Simulation summary

Formula & Symmetry & Functional & Result \\
\hline
KMgCrF6 & P-31c & r2SCAN+U & K 3p orbital occupancy per atom 6.0; VBM-referenced center of mass of the occupied K 3p partial DOS -10.77 eV; Cr 3d orbital occupancy per atom 3.9; VBM-referenced center of mass of the occupied Cr 3d partial DOS -1.95 eV; F 2p orbital occupancy per atom 5.7; VBM-referenced center of mass of the occupied F 2p partial DOS -3.51 eV \\
Pt4Cu & R-3m & r2SCAN & Pt 5d orbital occupancy per atom 9.0; band center ε_5d − E_F of occupied Pt states -3.37 eV; Cu 3d orbital occupancy per atom 9.7; band center ε_3d − E_F of occupied Cu states -2.35 eV \\
ordered V2Ga0.5Al0.5N & P-6m2 & r2SCAN & V 3d orbital occupancy per atom 3.8; band center ε_3d − E_F of occupied V states -2.58 eV; Ga 4s orbital occupancy per atom 1.1; band center ε_4s − E_F of occupied Ga states -6.90 eV; Ga 4p orbital occupancy per atom 2.3; band center ε_4p − E_F of occupied Ga states -3.81 eV \\
CaOs2P2 & I4/mmm & r2SCAN & Os 5d orbital occupancy per atom 7.2; band center ε_5d − E_F of occupied Os states -3.32 eV; P 3p orbital occupancy per atom 3.5; band center ε_3p − E_F of occupied P states -5.65 eV \\
La3Ru2Cu2Ge4 & Immm & r2SCAN & La 5d orbital occupancy per atom 2.1; band center ε_5d − E_F of occupied La states -2.39 eV; La 4f orbital occupancy per atom 0.2; band center ε_4f − E_F of occupied La states -1.75 eV; Ru 4d orbital occupancy per atom 7.4; band center ε_4d − E_F of occupied Ru states -2.20 eV \\
Ta2NiTe7 & C2/m & r2SCAN+rVV10 & Te 5p orbital occupancy per atom 4.2; band center ε_5p − E_F of occupied Te states -3.41 eV \\
Sr2Ag2In & P4/mbm & r2SCAN & Ag 4d orbital occupancy per atom 9.9; band center ε_4d − E_F of occupied Ag states -5.06 eV; In 5s orbital occupancy per atom 1.7; band center ε_5s − E_F of occupied In states -5.07 eV; In 5p orbital occupancy per atom 2.9; band center ε_5p − E_F of occupied In states -1.34 eV \\
NbAuBi & I4/mmm & r2SCAN & Nb 4d orbital occupancy per atom 4.3; band center ε_4d − E_F of occupied Nb states -2.13 eV; Au 5d orbital occupancy per atom 9.6; band center ε_5d − E_F of occupied Au states -5.04 eV; Bi 6s orbital occupancy per atom 1.8; band center ε_6s − E_F of occupied Bi states -10.95 eV \\